DFT results

DFT (r2SCAN) run on Nb-Ru-Ni-Al compound NbRuNiAl in I-4m2, (100) surface plane, t_film = 8.0 Å finished: electron work function = 4.4 eV
DFT (PBEsol) run on WRu5 in P-62m, (10-10) surface, 16.3 Å film finished: electron work function = 4.6 eV
DFT (LDA) run on FeAl6Si2 in P-62m, (10-10) surface, 5.8 Å film finished: electron work function = 4.4 eV
DFT (r2SCAN) run on Cr-Co-Al compound CrCoAl2 in P4/mmm, (101) surface plane finished: electron work function = 4.1 eV
DFT (PBEsol) run on Fr-Bi compound Fr3Bi in Fm-3m, (110) surface plane, t_film = 13.3 Å finished: electron work function = 2.1 eV
DFT (r2SCAN) run on MnCuGa in P63/mmc, (10-13) surface finished: electron work function = 4.2 eV
DFT (r2SCAN) run on Mn3B4 (manganese boride) in Immm, (114) surface plane finished: electron work function = 4.4 eV
DFT (r2SCAN) run on Zr-Sn compound Zr5Sn4 in P6_3/mcm, (11-20) surface plane finished: electron work function = 4.0 eV